We ran r²SCAN on CaCu3Zn2 (space group Cmcm) and found that its average volume of calcium atoms by Bader partitioning is 14.8 Å^3, its average volume of copper atoms by Bader partitioning is 17.3 Å^3 and its average volume of zinc atoms by Bader partitioning is 16.0 Å^3.
We ran r²SCAN on Cu2NiSi (space group I-4m2) and found that its 450 nm reflectance is 51 %, its 550 nm reflectance is 48 %, its 633 nm reflectance is 52 % and its 650 nm reflectance is 53 %.
We ran HSE06@PBE on cubic spinel Ge$_{2}$SiN$_{4}$ (-2.25% isotropic strain within the (001) plane) and found that its calculated E$_{gap}$ is 2.78 eV.
We ran r²SCAN on BiGaO3 (space group Pcca) (at 600 K) and found that its lattice thermal conductivity (κ$_{l}$) along [100] is 2.3 W/m·K, its b-axis lattice thermal conductivity is 1.7 W/m·K and its κ$_{L}$ along c is 1.2 W/m·K.
We ran r2SCAN+rVV10 with HSE06 band edges on a film of cubic Ge(110) on cubic AlAs(110) and found that its barrier height for holes going from Ge to AlAs is 1.30 eV and its barrier height for electrons going from AlAs to Ge is -0.0115 eV. In experiments on the interface of Ge with AlAs, the valence band offset is 0.93 eV (Ge's edge is the higher, 300 K) and the conduction band offset is 0.55 eV (AlAs's edge is the higher, 300 K).
We ran r²SCAN on langasite-type Ba$_{3}$Ga$_{3}$TaSi$_{2}$O$_{14}$ and found that its CBM effective mass is 0.70 mₑ.
We ran r2SCAN+rVV10 on C$_{14}$H$_{9}$CuN$_{6}$S (space group P-1, No. 2) and found that its C$_{11}$ is 32.5 GPa, its C$_{12}$ is 14.1 GPa, its C$_{13}$ is 13.2 GPa, its C$_{22}$ is 54.3 GPa, its C$_{23}$ is 17.6 GPa and its C$_{33}$ is 19.0 GPa.
When IrB (space group Cmcm, No. 63) is calculated with r²SCAN, the σ$_{abs}$/V for a small spherical nanoparticle in water at λ = 400–700 nm is 7.3 μm²/μm³ and the σ$_{abs}$/V for a small spherical nanoparticle in water at λ = 700–1350 nm is 2.9 μm²/μm³.
We ran r2SCAN shifted to the HSE06 gap on Ag$_{2}$HgTcF$_{8}$ (space group P2/m, No. 10) and found that its direct absorption edge (α = 1 μm⁻¹) is 3.40 eV, its calculated onset energy in excess of the band gap E$_{g}$ is 0.56 eV, its direct absorption edge (α = 10 μm⁻¹) is 4.02 eV, its 589 nm absorption coefficient due to k-conserving transitions is 0.00 per μm and its photovoltaic efficiency limit of a 0.5 μm film from direct optical transitions is 1.8 %.
We ran r2SCAN shifted to the HSE06 gap on PdV$_{2}$O$_{6}$ (space group C2/m, No. 12) and found that its static refractive index n(0) is 2.88, its electronic dielectric constant is 8.27, its RI at 589 nm is 3.04, its long-wavelength refractive-index anisotropy is 0.377, its 589 nm birefringence is 0.763 and its direct absorption edge (α = 1 μm⁻¹) is 1.78 eV.
When Im-3m Ta(110) on Pbcm PbO(100) is calculated with r2SCAN+rVV10 with HSE06 band edges (remark: this method failed a lab check: a barrier's change between two metals on one substrate), the electron injection barrier is 0.642 eV and the hole injection barrier is 2.26 eV.
When NaBiCo2F8 (space group Cmmm) is calculated with r2SCAN+U, the net magnetization is 0.00 μB/atom.
When La$_{2}$Rh$_{4}$GeSb$_{3}$ (space group P-4m2, No. 115) is calculated with r²SCAN, the ρ × λ (worst axis) is 49.2 ×10⁻¹⁶ Ω m² and the spin polarization of the current is 11 %.
We ran r2SCAN+U on LiMoP$_{2}$O$_{7}$ (space group P2$_{1}$, No. 4) and found that its absolute value of the nuclear quadrupole coupling constant of molybdenum is 0.968 MHz and its highest nuclear quadrupole resonance frequency of molybdenum is 0.265 MHz.
When hole carriers in BaCuN (space group C2/c, No. 15) is calculated with HSE06 with spin–orbit coupling, the Seebeck coefficient S at T = 900 K and doping concentration 1e+18 cm⁻³ is -214 μV/K, the Seebeck coefficient S at T = 900 K and doping concentration 1e+19 cm⁻³ is 267 μV/K, the Seebeck coefficient S at T = 900 K and doping concentration 1e+20 cm⁻³ is 290 μV/K and the Seebeck coefficient S at T = 900 K and doping concentration 1e+21 cm⁻³ is 126 μV/K.
We ran r²SCAN on AgMg(CO$_{3}$)$_{2}$ (space group P-1, No. 2) (evaluated at temperature T = 300 K) and found that its frequency at which the normalised accumulated lattice thermal conductivity reaches 50% is 79 cm^-1 and its frequency at which the normalised accumulated lattice thermal conductivity reaches 90% is 211 cm^-1.
We ran a dielectric-dependent hybrid with spin–orbit coupling on the interface of BiScO3 with BiLu0.5Al0.5O3 on a (001) BiLu0.5Al0.5O3 substrate (remark: this method failed a lab check: barrier for electrons) and found that its barrier height for electrons going from BiScO3 to BiLu0.5Al0.5O3 is -0.262 eV.
When HfTi$_{5}$Pd$_{6}$ (space group Cmmm, No. 65) is calculated with r²SCAN, the ΔE$_{f}$ is -0.55 eV per atom.
We ran r2SCAN+rVV10 on C$_{26}$H$_{32}$Cl$_{2}$MnN$_{4}$O$_{2}$ (space group P-1, No. 2) and found that its per-atom electron population of the occupied N(2p) states is 4.0, its band center ε_2p − E$_{VBM}$ of occupied N states is -6.82 eV, its per-atom electron population of the occupied H(1s) states is 0.6, its band center ε_1s − E$_{VBM}$ of occupied H states is -7.15 eV, its per-atom electron population of the occupied Mn(3d) states is 5.2 and its band center ε_3d − E$_{VBM}$ of occupied Mn states is -2.07 eV.
We ran r²SCAN on Ba$_{2}$PdPtIn$_{4}$ (space group Amm2, No. 38) and found that its interband ε$_{2}$ at 3 eV is 10 and its interband ε$_{2}$ at 5 eV is 4.4.
We ran r²SCAN on the (011) surface of SrRh2O4 (space group Pmmn) (ending in half a plane of Rh over 2 O and Sr) and found that its average surface stress (f$_{xx}$ + f$_{yy}$)/2 (positive in tension) is 1.3 N/m.
We ran r2SCAN+rVV10 on Sr$_{2}$Pt$_{4}$SnBi$_{3}$ (space group P-4m2, No. 115) and found that its Sr 4d partial density of states at the Fermi level per eV per Sr atom is 0.46, its Pt 5d partial density of states at the Fermi level per eV per Pt atom is 0.40, its Sn 5s partial density of states at the Fermi level per eV per Sn atom is 0.15, its Sn 5p partial density of states at the Fermi level per eV per Sn atom is 0.49, its Bi 6s partial density of states at the Fermi level per eV per Bi atom is 0.080 and its Bi 6p partial density of states at the Fermi level per eV per Bi atom is 0.52.
We ran r²SCAN on crystalline NiRe on top of ZrO$_{2}$, with 2 O/nm² at the interface (remark: a learned potential made the glass) and found that its Φ$_{m}$,vac (separated metal slab) is 5.318 eV and its unrelaxed interfacial separation energy per unit area is 2.311 J/m².
When Cd2SnGeAs4 (space group I-42m) is calculated with GGA-PBEsol, the bulk modulus K is 57 GPa.
We ran r²SCAN on ScRhPdZn (space group F-43m, No. 216) and found that its per-atom electron population of the occupied Sc(3d) states is 1.9, its band center ε_3d − E$_{F}$ of occupied Sc states is -2.99 eV, its per-atom electron population of the occupied Rh(4d) states is 8.6, its band center ε_4d − E$_{F}$ of occupied Rh states is -2.70 eV, its per-atom electron population of the occupied Pd(4d) states is 9.3 and its band center ε_4d − E$_{F}$ of occupied Pd states is -3.94 eV.
We ran r²SCAN on Mg2CdWO6 (space group No. 146) and found that its electronic dielectric constant is 4.26, its lowest optical phonon frequency at Γ is 108 cm^-1 and its maximum phonon frequency ω$_{max}$ at Γ (with NAC) is 815 cm^-1.
We ran r2SCAN+rVV10 and r2SCAN on BaAl$_{4}$Se$_{7}$ (space group Pc, No. 7) and found that its effective e$_{33}$ along the optimum direction is 0.44 C m⁻², its maximum longitudinal piezoelectric coefficient d$_{33}$* is 10.4 pC/N, its maximum shear piezoelectric response d$_{shear}$ is 15.9 pC/N, its magnitude of d$_{h}$ is 1.1 pC/N, its longitudinal g$_{max}$ is 86.0 mV m/N and its maximum k_t² is 2.6 %.
When SrIr$_{2}$As$_{2}$ (space group I4/mmm, No. 139) is calculated with r²SCAN, the V$_{zz}$ at the Sr nucleus is -2.30 ×10²¹ V/m², the asymmetry parameter of the electric field gradient at Sr is 0.00, the absolute value of the nuclear quadrupole coupling constant of strontium is 17.0 MHz, the highest nuclear quadrupole resonance frequency of strontium is 2.83 MHz, the V$_{zz}$ at the As nucleus is -5.44 ×10²¹ V/m² and the asymmetry parameter of the electric field gradient at As is 0.00.
We ran rev-vdW-DF2 on Zn at the Cu position ($\mathrm{Zn_{Cu}}$) in RuCu$_{3}$Al$_{8}$ (space group Pm-3m, No. 221) (1 of 6 replaced) (remark: doubtful: it includes the strain energy of another functional's geometry) and found that its substitutional energy is 0.45 eV.
We ran r2SCAN+rVV10 on amorphous Sb53As10Te30S7 (remark: a learned potential made the glass) and found that its gravimetric density is 5.744 g cm⁻³, its Young modulus is 23.955 GPa, its CN_avg is 2.800, its average bond length d$_{avg}$ is 2.819 Å and its per-atom formation energy is 0.038 eV per atom.
We ran r2SCAN+U on K$_{3}$CaPu$_{2}$O$_{6}$ (space group C2/m, No. 12) and found that its average Bader charge of K is 0.81 e, its average Bader charge of Ca is 1.55 e, its average Bader charge of Pu is 2.18 e and its average Bader charge of O is -1.39 e.
We ran r2SCAN+rVV10 on Ba3AlS4Br (space group Pnma) and found that its per-atom electron population of the occupied Ba(5p) states is 6.0, its band center ε_5p − E$_{VBM}$ of occupied Ba states is -11.99 eV, its per-atom electron population of the occupied Al(3p) states is 1.8, its per-atom electron population of the occupied S(3p) states is 5.2, its band center ε_3p − E$_{VBM}$ of occupied S states is -1.36 eV and its per-atom electron population of the occupied Br(4p) states is 5.8.